Ti2Nb3CrN6 (P3m1) / PET-OMat-S (machine-learned potential) / unit cell volume (Z = 1): 122.0 Å³
Sc2SiSe (R-3m, rhombohedral) / HSE06 hybrid DFT / unit cell volume (hexagonal axes, 12 atoms): 246.7 Å³
VCrRu2 (P4/mmm) / r2SCAN meta-GGA / unit cell volume: 53.76 Å³ / number of formula units Z: 1
intermetallic PdAu6In2 (C2/m, monoclinic) / r2SCAN meta-GGA / unit cell volume: 322.1 Å³ / number of atoms in the cell: 18
intermetallic Ca4RhGa3 (Pmm2, orthorhombic) / r2SCAN meta-GGA / unit cell volume: 202.2 Å³ / number of atoms in the cell: 8
Y2ON (R-3m) / r2SCAN meta-GGA / unit cell volume (hexagonal axes): 170.4 Å³ / number of formula units Z: 3
HfZr3Mn4Rh4Ge4 (P-43m, cubic) / GGA-PBEsol / unit cell volume (16 atoms): 228.9 Å³
LuSnSbO6 (P312, trigonal) / r2SCAN meta-GGA / unit cell volume: 114.4 Å³ / number of atoms in the cell: 9 / volume per atom: 12.71 Å³
Sn4SiGe3 (R3m, rhombohedral) / MS1 / unit cell volume (hexagonal axes): 683.5 Å³ / number of atoms in the cell: 24
MnRhZrO5 (manganese rhodium zirconium oxide) (R3m, rhombohedral) / r2SCAN+U / unit cell volume (hexagonal axes, Z = 3): 311.8 Å³ / volume per atom: 12.99 Å³
KIrAs (P4/nmm) / r2SCAN meta-GGA / unit cell volume (6 atoms): 172.1 Å³ / volume per atom: 28.69 Å³
Cu2ZnSnSe3Te (Cm, monoclinic) / SevenNet-l3i5 (machine-learned potential) / unit cell volume: 402.6 Å³ / number of formula units Z: 2 / volume per atom: 25.17 Å³
In2AlP2Sb (P-3m1, trigonal) / optB88-vdW / unit cell volume (6 atoms): 135.6 Å³ / volume per atom: 22.60 Å³
In2AlSb3 (indium aluminum antimonide) (Cm, monoclinic) / PET-OMat-S (machine-learned potential) / unit cell volume: 411.0 Å³ / number of formula units Z: 2
Cs2PdSe2 (cesium palladium selenide) (Immm, orthorhombic) / PET-OMAD-S (machine-learned potential) / unit cell volume: 311.2 Å³ / number of atoms in the cell: 10 / volume per atom: 31.12 Å³
Tl2CdZnF6 (thallium cadmium zinc fluoride) (Fm-3m, cubic) / r2SCAN meta-GGA / unit cell volume (40 atoms): 616.7 Å³
alpha-HfNBr / r2SCAN+D4 / unit cell volume: 128.3 Å³ / number of formula units Z: 2
Cd5Pb2S6Se (R3m, rhombohedral) / GGA-PBEsol / unit cell volume (hexagonal axes, Z = 3): 1160 Å³
RbBa2SbO (P4/mmm, tetragonal) / DFT-LDA / unit cell volume: 148.9 Å³ / number of formula units Z: 1
Cd2Zn5S4Se3 (R3m, rhombohedral) / GGA-PBEsol / unit cell volume (hexagonal axes): 927.1 Å³ / number of formula units Z: 3
intermetallic Li3RuZn2 (P4/mmm, tetragonal) / r2SCAN meta-GGA / unit cell volume: 96.18 Å³ / number of formula units Z: 1
Pd5As3 (palladium arsenide) (Amm2, orthorhombic) / r2SCAN+rVV10 / unit cell volume (16 atoms): 269.9 Å³ / volume per atom: 16.87 Å³
TbNi4Sb12 (terbium nickel antimonide) (Im-3, cubic) / GGA-PBE / unit cell volume (34 atoms): 806.8 Å³
Ga2AlPSb2 (P3m1, trigonal) / HISS / unit cell volume: 154.1 Å³ / number of formula units Z: 1 / volume per atom: 25.68 Å³
ZrCl (zirconium chloride) (R-3m, rhombohedral) / PBE+D3(BJ) / unit cell volume (hexagonal axes, 12 atoms): 266.1 Å³
Tl2AlPu3O12 (C2/m) / r2SCAN+U / unit cell volume (36 atoms): 550.1 Å³ / volume per atom: 15.28 Å³
Cd2Si2As3P (C2, monoclinic) / HSE06 hybrid DFT / unit cell volume (16 atoms): 372.0 Å³ / volume per atom: 23.25 Å³
Ba4HfRu3O12 (barium hafnium ruthenium oxide) (R-3m, rhombohedral) / MACE-MPA-0 (machine-learned potential) / unit cell volume (hexagonal axes): 872.3 Å³ / number of formula units Z: 3
intermetallic TiNi3 (Fm-3m, cubic) / EAM (force field) / unit cell volume (Z = 4): 203.5 Å³ / volume per atom: 12.72 Å³
BiZrS2 (bismuth zirconium sulfide) (R-3m, rhombohedral) / r2SCAN meta-GGA / unit cell volume (hexagonal axes, 12 atoms): 293.5 Å³
rocksalt YC / r2SCAN meta-GGA / unit cell volume: 131.7 Å³ / number of atoms in the cell: 8 / volume per atom: 16.46 Å³
Ag2Nb2SeS5 (Cm, monoclinic) / GGA-PBEsol / unit cell volume: 363.5 Å³ / number of formula units Z: 2 / volume per atom: 18.17 Å³